Computed values

Q: What does r2SCAN+rVV10 give for SrHf2N3 in P-3m1?
A: The energy width ΔE of the transparent range above the lowest plasmon resonance is 0.00 eV, the bandwidth of hyperbolic dispersion is 0.00 eV, the chroma √(a*² + b*²) is 39, the CIELAB lightness is 37, the colour coordinate a* is 35 and the b* (yellowness/blueness) is -16.

Task: estimate the r2SCAN+U result for CrPdTlF6 in Pmmm, No. 47.
Answer: mass density 5.70 g/cm3 and energy above the convex hull of competing phases 73 meV/atom

Task: estimate the r2SCAN+D4 result for ordered AlP0.5As0.5 in R-3m, No. 166.
Answer: volume per atom 16.9 A^3/atom

Q: What does DFT-PBEsol give for InAlPAs in P3m1 (+0.75% biaxial strain in the (0001) plane)?
A: The calculated bandgap energy is 1.11 eV.

Q: What does DFT-HSE06 give for TaBiSr2O6 in R3, No. 146?
A: The ΔEf is -2.57 eV/atom.

Q: What does DFT-r2SCAN give for Ni3Co3W2 in P6_3/mmc, No. 194?
A: The mass density is 13.09 g/cm3, the energy above the convex hull of competing phases is 129 meV/atom, the cohesive energy is 5.41 eV/atom and the DOS at EF is 0.55 per eV per atom.

Task: estimate the r2SCAN+rVV10 result for RbSnS4 in P21/c.
Answer: modulus of rigidity 12 GPa and modulus of elasticity in tension 30 GPa

Task: estimate the DFT-r2SCAN result for LiMn2Ge in Cmcm.
Answer: mass density 5.50 g/cm3, cohesive energy 3.20 eV/atom and DOS at EF 0.29 per eV per atom